We ran PET-OMAD-S (machine-learned potential) on La2Ge2Se (R-3m) and found that its volume of the unit cell (hexagonal axes, Z = 3) is 377.8 Å³.

When weberite-type Na$_2$NiGaF$_7$ is calculated with PET-OMat-S+D3(BJ) (machine-learned potential) (remark: not the ground state), the volume of the unit cell (Z = 4) is 552.4 Å³.

When tetragonal Pr$_2$HgO$_2$ (I4/mmm) is calculated with r²SCAN, the volume of the unit cell (10 atoms) is 215.5 Å³.

We ran GGA-PBEsol on BaSrHf₂O₆ (I4̄2m, tetragonal) and found that its volume of the unit cell is 278.1 Å³, its number of formula units Z is 2 and its volume per atom is 13.91 Å³.

When bcc Au is calculated with MACE-MPA-0 (machine-learned potential), the volume of the unit cell is 36.42 Å³ and the number of atoms in the cell is 2.

When rhombohedral Hf$_3$Zr$_2$N$_5$ (R$\bar{3}$m) is calculated with rSCAN, the volume of the unit cell (hexagonal axes) is 350.3 Å³ and the number of atoms in the cell is 30.

When tetragonal SiO$_2$ (I$\bar{4}$) is calculated with SevenNet-0 (machine-learned potential), the volume of the unit cell (24 atoms) is 400.7 Å³.

When fcc Pt is calculated with RPBE, the volume of the unit cell (4 atoms) is 63.50 Å³ and the volume per atom is 15.88 Å³.